Computed values

Crystal, Symmetry, System, Theory, Remark, Result
"Fm-3m Cu(111) on Ibam SiSe2(100), fit 4", -, -, r²SCAN+rVV10, this method failed a lab check: work of separation, interfacial work of separation 0.374 J m-2
AmGa₂Se₄, "Cccm, #66", -, r²SCAN+rVV10, -, Ga–Se nearest-neighbor distance 2.40 angstrom; Am–Se nearest-neighbor distance 3.16 angstrom
Pb₄GaZnCo₆, "P6/mmm, #191", -, GGA-PBEsol, -, lowest zone-center optical phonon frequency (negative if imaginary) 36.46 cm⁻¹
Co2Ni, C2/m, -, r²SCAN, -, electric field gradient (EFG) Vzz at nickel nuclei -0.73 ×10²¹ V/m²; quadrupole asymmetry parameter for nickel 0.34; magnitude of CQ(Ni) 2.87 MHz; position of the highest-frequency peak in the nickel NQR spectrum 1.46 MHz
MgIr2Ge, Cmcm, -, r²SCAN, -, ΔHf -0.3 eV/atom
Ba₃(PO₄)₂ (barium phosphate), "R3̄m, #166", "nitrogen dopant on an oxygen site (N_{O}), 18h site at (0.15, 0.85, 0.57)", r²SCAN with HSE06 band edges, -, number of singly occupied orbitals in the +1 charge state 2; number of singly occupied orbitals in the 0 charge state 1; number of singly occupied orbitals in the -1 charge state 0.00
Zr₃Ga₂/AlSb(001) contact, -, -, r²SCAN with HSE06 band edges, this method failed its lab check, Schottky barrier Φn 0.74 eV; Schottky barrier Φp 0.83 eV
TlSn2Cl5, I4/mcm, -, r²SCAN+rVV10, -, average frequency weighted by the Tl partial VDOS 38 cm⁻¹; average frequency weighted by the Sn partial VDOS 80 cm⁻¹; average frequency weighted by the Cl partial VDOS 137 cm⁻¹